compound, functional, remark, result
dicalcium aluminate (010)/barium telluride (100) heterojunction, r2SCAN+rVV10 with HSE06 band edges, -, barrier height for holes going from the film to the substrate -1.96 eV; barrier height for electrons going from the substrate to the film 1.28 eV
tin dioxide (100)/Rb2PtS2(001) heterojunction, r2SCAN+rVV10 with HSE06 band edges, -, barrier height for holes going from the film to the substrate -3.01 eV; barrier height for electrons going from the substrate to the film -2.57 eV
Pmn21 Cu2CdGeS4(010) on P-3m1 Ge2Sb2Te5(0001), r2SCAN+rVV10 with HSE06 band edges, -, barrier height for holes going from the film to the substrate -1.11 eV; barrier height for electrons going from the substrate to the film 0.258 eV
cubic germanium telluride (111)/hafnium disulfide (0001) heterojunction, r2SCAN+rVV10 with HSE06 band edges, -, barrier height for holes going from the film to the substrate 1.84 eV; barrier height for electrons going from the substrate to the film 0.28 eV
strontium titanate (100)/magnesium scandium sulfide (100) heterojunction, r2SCAN+rVV10 with HSE06 band edges, -, barrier height for holes going from the film to the substrate -0.811 eV; barrier height for electrons going from the substrate to the film -0.0833 eV
barium fluoride (111)/LaAsTe(001) heterojunction, r2SCAN+rVV10 with HSE06 band edges, -, barrier height for holes going from the film to the substrate -6.95 eV; barrier height for electrons going from the substrate to the film 1.43 eV
CaMg2Sb2(0001)/SiGe(110) heterojunction, r2SCAN+rVV10 with HSE06 band edges, -, barrier height for holes going from the film to the substrate -0.0161 eV; barrier height for electrons going from the substrate to the film 0.150 eV
I4/mmm Bi2O2Te(103) on F-43m InP(110), r2SCAN+rVV10 with HSE06 band edges, -, barrier height for holes going from the film to the substrate 0.40 eV
Fm-3m Mg2Sn(110) on F-43m CdTe(110), r2SCAN+rVV10 with HSE06 band edges, -, barrier height for holes going from the film to the substrate 1.54 eV; barrier height for electrons going from the substrate to the film 0.289 eV
rubidium selenide (110)/AlInP2(112) [zincblende (110)] heterojunction, r2SCAN+rVV10 with HSE06 band edges, -, barrier height for holes going from the film to the substrate -0.955 eV; barrier height for electrons going from the substrate to the film -0.511 eV
P-4m2 AlGaAs2(100) [zincblende (110)] on P-4m2 InGaAs2(100) [zincblende (110)], r2SCAN+rVV10 with HSE06 band edges, not checked against measurements, barrier height for holes going from the film to the substrate -0.44 eV; barrier height for electrons going from the substrate to the film 0.75 eV
"F-43m AlAs(110) on P-4m2 Ga2AsP(100) [zincblende (110)], fit 3", r2SCAN+rVV10, this method missed its lab check, barrier height for holes going from the film to the substrate -0.33 eV; barrier height for electrons going from the substrate to the film -0.05 eV
"barium zincate (10-10)/ScNiSb(110) heterojunction, lattice match 2", r2SCAN+rVV10 with HSE06 band edges, -, barrier height for holes going from the film to the substrate -3.55 eV; barrier height for electrons going from the substrate to the film 0.0656 eV
neodymium oxide (0001)/silicon(111) heterojunction, r2SCAN+rVV10 with HSE06 band edges, 4f levels left out, barrier height for holes going from the film to the substrate -3.62 eV; barrier height for electrons going from the substrate to the film 0.539 eV
strontium stannate (001)/cubic cadmium sulfide (110) heterojunction, r2SCAN+rVV10 with HSE06 band edges, -, barrier height for holes going from the film to the substrate -1.34 eV; barrier height for electrons going from the substrate to the film 0.127 eV
tantalum borate (100)/InGaP2(100) [zincblende (110)] heterojunction, r2SCAN+rVV10 with HSE06 band edges, -, barrier height for holes going from the film to the substrate -3.14 eV; barrier height for electrons going from the substrate to the film 0.372 eV